Simulation summary

Fr2AmO2F4 [#12] | HSE06 | calculated bandgap: 3.7 eV
Ag7Zn3 [#12] | r²SCAN | CIELAB lightness L*: 92 | colour parameter a*: 5 | color parameter b*: 11 | C* value in CIELAB color space: 12
MgAuF5 [#2] | r²SCAN | me* (21° from [10−1]): 3.3 m₀ | me* (11° from [1−11]): 6.0 m₀
C7H9N2NaO6 [#2] | r²SCAN with spin–orbit coupling (remark: The undoped crystal's own electrons and holes change the coefficient by 10 μV/K or more up to 10¹⁸ per cm³ at 900 K, and the second set's often at heavier doping and lower temperature too. Those values hang on the gap, and on giving electrons and holes the same relaxation time. r2SCAN usually makes a gap too narrow. HSE06 gives these bands a gap of 2.17 eV; The holes are so heavy that they may hop rather than move in bands, which the calculation assumes) | undoped electrical conductivity over relaxation time along the best-conducting direction at 900 K: 0.0045 ×10¹⁸ per Ω m s | second-largest principal value of intrinsic σ/τ at 900 K: 5.9e-05 ×10¹⁸ per Ω m s
Cs3TlNp2Se6 [#12] | r²SCAN+rVV10 | net spin moment: 0.0 μ_B/atom
rhombohedral Ni3C | r²SCAN | interband contribution to ε2 at 0.5 eV: 94 | interband contribution to ε2 at 0.75 eV: 45 | interband contribution to ε2 at 1 eV: 31 | interband contribution to ε2 at 1.25 eV: 26 | interband contribution to ε2 at 1.5 eV: 21 | interband contribution to ε2 at 2 eV: 16
Cu2SbF8 [#12] | r²SCAN+U | calculated total gap width in the non-metallic spin channel: 2.52 eV
Ta3NbCo4Ge4 [#215], -0.5% strain applied along the [110] axis | GGA-PBEsol | calculated lowest direct bandgap: 1.509 eV
Na2BaFeV2O8 [C2/m] | r²SCAN+U shifted to the HSE06 gap | calculated absorption onset energy minus bandgap: 0.41 eV | lowest photon energy with direct absorption coefficient α_dir ≥ 10 μm⁻¹: 2.72 eV | direct absorption coefficient at 589 nm: 0.00 per μm | limiting efficiency of a 0.5-micrometre-thick solar cell based on the direct absorption spectrum: 8.7 %
thenardite-type Ag2SO4 | r²SCAN | number of electrons in occupied 4d states per Ag atom: 9.9 | DOS-weighted average of E − E_VBM over occupied Ag 4d states: -1.75 eV | number of electrons in occupied 3p states per S atom: 1.2 | DOS-weighted average of E − E_VBM over occupied S 3p states: -7.50 eV | number of electrons in occupied 2p states per O atom: 4.9 | DOS-weighted average of E − E_VBM over occupied O 2p states: -4.38 eV
Sr2Cu2MgO2Se2 [#139] | r²SCAN+D3(BJ)-ATM | lowest zone-centre optic mode frequency (negative when imaginary): 39.15 cm-1 | average high-frequency dielectric constant: 5.983 | long-wavelength refractive index n∞ averaged over polarisation directions: 2.446
TbNiSb2 [P4/nmm] | r²SCAN | Vzz(Ni): 1.08 ×10²¹ V/m² | EFG asymmetry (Ni): 0.00 | Ni NQCC (absolute value): 4.25 MHz | position of the highest-frequency peak in the nickel NQR spectrum: 2.12 MHz
BaZrSe3 [#62] | r²SCANh | calculated smallest direct band-gap energy Eg,dir: 1.13 eV | calculated band gap including spin-orbit coupling: 1.07 eV | mass per unit volume: 5.55 g/cm3 | energy relative to competing phases: -27 meV atom⁻¹
SrCaO2 [#123], external pressure of 2 GPa | rigid-ion Morse (force field) | lowest zone-centre optic mode frequency (negative when imaginary): 123.7 cm-1
AgAuSe4 [#11] | r²SCAN+rVV10 | CIELAB lightness L*: 74 | colour parameter a*: -2 | color parameter b*: -1 | C* value in CIELAB color space: 2
Sr2TiIrO6 [#12] | r²SCAN | Sr 4d PDOS at EF (states/eV/Sr atom): 0.035 | Ti 3d PDOS at EF (states/eV/Ti atom): 0.049 | Ir 5d PDOS at EF (states/eV/Ir atom): 1.53 | O 2p PDOS at EF (states/eV/O atom): 0.19